Computed values

Within r2SCAN+rVV10, KDyS2(10-14)/RbTmS2(10-14) is found to have a work of separation of 1.07 J/m², a shortest distance across of 2.74 Å and an interface dipole of 0.217 eV.

Within DFT (r2SCAN), B2 rhodium aluminide (Pm-3m) is found to have a highest phonon energy of 50 meV.

Na3PuO4(OH)2 (Fdd2) was studied in DFT (r2SCAN), where its energy above hull equals 0.0 meV/atom, its cohesive energy equals 4.30 eV/atom, its density equals 4.54 g/cm³ and its formation energy with spin-orbit coupling equals -1.999 eV/atom.

Within DFT (r2SCAN), Ba3Mg7Sn4 (C2/m) is found to have an elastic constant (C46) of -6.0 GPa.